Computed values

Within r2SCAN+rVV10, C15H14N2O2 (space group No. 2) is found to have a number of 2p electrons per carbon atom in filled states of 2.7, a mean energy of the filled carbon 2p states measured from the valence band edge of -4.76 eV, a number of 1s electrons per hydrogen atom in filled states of 0.6, a mean energy of the filled hydrogen 1s states measured from the valence band edge of -5.68 eV, a number of 2p electrons per oxygen atom in filled states of 4.6 and a mean energy of the filled oxygen 2p states measured from the valence band edge of -3.88 eV.

Within DFT (r2SCAN), Sr3Pd4Zn2 (space group No. 12) is found to have a R(450 nm) of 46 %, a R(550 nm) of 52 %, a R(633 nm) of 53 % and a R(650 nm) of 53 %.

CsAmS2 (space group No. 166) was studied in r2SCAN+rVV10, where its nearest-neighbour bond length d(Am–S) equals 2.81 Å and its nearest-neighbour bond length d(Cs–S) equals 3.49 Å.

Within DFT (r2SCAN), Ti6Ni5Ir (space group No. 12) is found to have a Drude plasma frequency of 2.27 eV, a square root of the mean-square Fermi velocity of 2.02 ×10⁵ m/s, a ρ·λ of 21.0 ×10⁻¹⁶ Ω m², a smallest intraband plasma frequency of 1.67 eV, a maximum plasma frequency of 2.57 eV and an electrical resistivity times electron mean free path (ρ·λ) for transport along the best axis of 17.2 ×10⁻¹⁶ Ω m².

C15H10ClNO (space group No. 2) was studied in r2SCAN+rVV10 shifted to the HSE06 gap, where its refractive index at 589 nm in a direction 15° from the b axis equals 1.60, its refractive index at 589 nm for light polarized at 5° to a equals 1.94 and its n (λ = 589 nm, E at 29° to c) equals 2.25.

Ni3SnN (space group No. 221) ((111) in-plane biaxial strain of +1.5%) was studied in HISS, where its lowest q = 0 optical phonon frequency ν_opt (minus sign if imaginary) equals 67.76 1/cm.

Within r2SCAN+U+rVV10, Bi2Fe2O5 (space group Pna21) is found to have a magnetic moment of 0.00 Bohr magnetons per atom.

Within r2SCAN+rVV10, I-42d ZnSnSb2(100) on I-42d AgInTe2(001), fit 2 is found to have a d_min across the interface of 2.69 Å.

Within DFT (r2SCAN), GdB3O6 (space group No. 15) is found to have a nearest-neighbour bond length d(B–O) of 1.33 Å and a nearest-neighbour bond length d(Gd–O) of 2.32 Å.

TaAgAl (space group Imma) was studied in rev-vdW-DF2, where its D(E) averaged from about 0.2 eV below to about 0.2 eV above EF equals 0.516 states/eV per atom.

KZnB3O6 (space group No. 2) (at T = 300 K) was studied in DFT (r2SCAN), where its isochoric heat capacity per unit volume equals 2.01 MJ/(m³ K).

Ag3Ga2Sn (space group Cmcm) was studied in DFT (r2SCAN), where its density of states at the Fermi energy equals 0.34 per eV per atom.